Simulation summary

## NpRhYO6 in P-31c, #163
r2SCAN results
in-plane (ab) electron effective mass: 3.7 mₑ
c-axis electron effective mass: 16 mₑ

## Al2ZnSe4 in P-42m, #111
r2SCAN results
in-plane (ab) electron effective mass: 0.24 mₑ
c-axis electron effective mass: 0.19 mₑ